Q: What does r2SCAN meta-GGA give for RhAuZn2 (P4/mmm)?
A: The phonon energy at 50% accumulation of the 77 K electrical resistivity is 12 meV.

Q: What does r2SCAN meta-GGA give for tetragonal YRh2B2C (I4/mmm)?
A: The phonon energy at 50% accumulation of the 77 K electrical resistivity is 15 meV.

Q: What does PBEsol+SOC give for orthorhombic CaAuAl (Pnma)?
A: The phonon energy at 50% accumulation of the 77 K electrical resistivity is 8.8 meV.

Task: estimate the r2SCAN meta-GGA result for Nb4N5 (I4/m).
Answer: phonon energy at 50% accumulation of the 77 K electrical resistivity 5.7 meV

Task: estimate the r2SCAN meta-GGA result for orthorhombic ordered TiGe0.5Si0.5 (Amm2).
Answer: phonon energy at 50% accumulation of the 77 K electrical resistivity 20 meV

Q: What does r2SCAN meta-GGA give for Ti3Al2O (P4132)?
A: The phonon energy at 50% accumulation of the 77 K electrical resistivity is 24 meV.

Task: estimate the r2SCAN meta-GGA result for orthorhombic Nb (Cccm).
Answer: phonon energy at 50% accumulation of the 77 K electrical resistivity 12 meV

Task: estimate the PBEsol+SOC result for Rb2Hg7 (P-3m1).
Answer: phonon energy at 50% accumulation of the 77 K electrical resistivity 3.5 meV

Task: estimate the r2SCAN meta-GGA result for rhombohedral ZnAl3 (R-3m).
Answer: phonon energy at 50% accumulation of the 77 K electrical resistivity 14 meV

Q: What does r2SCAN meta-GGA give for Cu7Al (Fm-3m)?
A: The phonon energy at 50% accumulation of the 77 K electrical resistivity is 16 meV.

Task: estimate the r2SCAN meta-GGA result for hexagonal Sc5Ge3S (P63/mcm).
Answer: phonon energy at 50% accumulation of the 77 K electrical resistivity 16 meV

Task: estimate the PBEsol+SOC result for Hf3AlN (Cmcm).
Answer: phonon energy at 50% accumulation of the 77 K electrical resistivity 14 meV

Q: What does r2SCAN meta-GGA give for cubic TaW3 (Fm-3m)?
A: The phonon energy at 50% accumulation of the 77 K electrical resistivity is 20 meV.

Task: estimate the r2SCAN meta-GGA result for Pt7Cu (Fm-3m).
Answer: phonon energy at 50% accumulation of the 77 K electrical resistivity 11 meV

Q: What does r2SCAN meta-GGA give for cubic Sc6Rh7Al16 (Fm-3m)?
A: The phonon energy at 50% accumulation of the 77 K electrical resistivity is 12 meV.

Task: estimate the r2SCAN meta-GGA result for SmGaSb2 (C2221).
Answer: phonon energy at 50% accumulation of the 77 K electrical resistivity 12 meV

Task: estimate the r2SCAN meta-GGA result for Ca3Ni6PdB2 (R-3m).
Answer: phonon energy at 50% accumulation of the 77 K electrical resistivity 18 meV

Task: estimate the PBEsol+SOC result for NiAs-type IrSn (P63/mmc).
Answer: phonon energy at 50% accumulation of the 77 K electrical resistivity 8.0 meV

Q: What does r2SCAN meta-GGA give for cubic CaAuBi?
A: The phonon energy at 50% accumulation of the 77 K electrical resistivity is 11 meV.